Calculated properties

SrHf2N3 (P-3m1) by r2SCAN => width of the transparency window above the lowest plasmon 0.00 eV, width of the hyperbolic energy window 0.00 eV, chroma in the L*a*b* color space 38, color coordinate L* 36, a* value 34, yellowness (b*) -16
cubic GaPtMg2 (No. 216) by r2SCAN => width of the transparency window above the lowest plasmon 0.00 eV, width of the hyperbolic energy window 0.00 eV, chroma in the L*a*b* color space 6, color coordinate L* 72, a* value -5, yellowness (b*) -3
tetragonal La4SbTe2 (No. 122) by r2SCAN+rVV10 => width of the transparency window above the lowest plasmon 0.00 eV, width of the hyperbolic energy window 0.00 eV, chroma in the L*a*b* color space 32, color coordinate L* 58, a* value 32, yellowness (b*) 0.0